Computed values

- Sr2H2(BH4)Br in R3m: r2SCAN unit-cell volume (hexagonal axes, Z = 3) 471.9 Å³
- Bi1 Cu2 In1 in Pmmn, #59: PBEsol unit-cell volume (8 atoms) 155.3 Å³
- β1-trinickel silicide: rev-vdW-DF2 unit-cell volume 42.43 Å³, number of atoms in the cell 4
- ZnSnN2 in R3m: PET-OMAD-S (machine-learned potential) unit-cell volume (hexagonal axes) 162.1 Å³, number of atoms in the cell 12